Computed values

Cd2P6O17 (P21/c), interstitial H, in the growth that favours it most; r2SCAN with HSE06 band edges (remark: By its imaginary polar vibration the perfect crystal would distort at 0 K, and these numbers are for the undistorted form); formation energy at the VBM for charge state +1: -2.19 eV; formation energy at the VBM for charge state -1: 5.76 eV
YWN3 (P21/m), Nb on W's site, in equilibrium with the phases into which the crystal would decompose; r2SCAN with HSE06 band edges (remark: further charges may be stable); formation energy at the VBM for charge state 0: 2.06 eV; formation energy at the VBM for charge state -1: 2.61 eV
B6 Ca1 Hf1 O18 Sr6 (R-3), point defect V_O, 18f site at (0.01, 0.26, 0.19), most favorable growth conditions for the defect; r2SCAN with HSE06 band edges; formation energy at the VBM for charge state +2: -5.53 eV; formation energy at the VBM for charge state +1: -1.43 eV; formation energy at the VBM for charge state 0: 2.16 eV; formation energy at the VBM for charge state -1: 8.02 eV; formation energy at the VBM for charge state -2: 14.26 eV
MgZnSe2 (Pmc21), Se on Zn's site, in the growth that favours it most; r2SCAN+rVV10 with HSE06 band edges (remark: further charges may be stable); formation energy at the VBM for charge state +2: 0.63 eV; formation energy at the VBM for charge state +1: 0.91 eV; formation energy at the VBM for charge state 0: 1.62 eV; formation energy at the VBM for charge state -1: 3.48 eV; formation energy at the VBM for charge state -2: 5.22 eV